Calculated properties

Formula & Symmetry & Functional & Vibrational entropy S$_{vib}$ at T = 50 K [J/(mol K)] & Vibrational entropy S$_{vib}$ at T = 100 K [J/(mol K)] & Vibrational entropy S$_{vib}$ at T = 200 K [J/(mol K)] & Vibrational entropy S$_{vib}$ at T = 298 K [J/(mol K)] & Vibrational entropy S$_{vib}$ at T = 600 K [J/(mol K)] & Vibrational entropy S$_{vib}$ at T = 1000 K [J/(mol K)] & experimental value \\
\hline
CaFeTi(PO4)3 & R3c & r²SCAN+U & 18 & 72 & 193 & 297 & 538 & 747 & - \\
As$_{2}$S$_{5}$ & C2/c & r²SCAN+rVV10 & 37.1 & 88.9 & 172.2 & 231.7 & 346.5 & 434.0 & - \\
Ag2ScInS4 & I-4 & r2SCAN & 60.8 & 126.4 & 227.2 & 297.6 & 431.2 & 532.0 & - \\
CaMg$_{2}$VF$_{8}$ & Cmmm & r²SCAN+U & 13 & 60 & 169 & 260 & 450 & 598 & - \\
TiRuIrGa & F$\bar{4}$3m & r2SCAN & 6.4 & 30.8 & 80.0 & 115.2 & 182.0 & 232.4 & - \\
SrCuScSe$_{3}$ & Cmcm & r2SCAN & 27.6 & 84.6 & 170.4 & 226.8 & 328.8 & 405.0 & - \\
La$_{4}$Cu$_{4}$O$_{4}$Se$_{3}$S & P4mm & r2SCAN & 72 & 202 & 402 & 541 & 806 & 1008 & - \\
Tl$_{3}$AsSe$_{3}$ & R3m & r²SCAN+rVV10 & 107.8 & 198.1 & 308.0 & 375.2 & 495.6 & 584.5 & - \\
Y$_{4}$N$_{2}$S$_{3}$ & C2/m & r2SCAN & 14.4 & 61.2 & 155.7 & 228.6 & 372.6 & 485.1 & - \\
δ-Al(OH)$_{3}$ & - & r2SCAN & 0.7 & 7.0 & 31.5 & 58.8 & 131.6 & 199.5 & Al(OH)3 (gibbsite, P21/c): standard entropy 68.44 J/(mol K) (298 K) \\
La$_{4}$Ge$_{3}$ & I$\bar{4}$3d & r2SCAN & 49.0 & 130.2 & 238.7 & 305.9 & 426.3 & 515.2 & - \\
WK$_2$Br$_6$ & I4/m & r²SCAN+U+rVV10 & 86.4 & 192.6 & 330.3 & 415.8 & 570.6 & 684.9 & - \\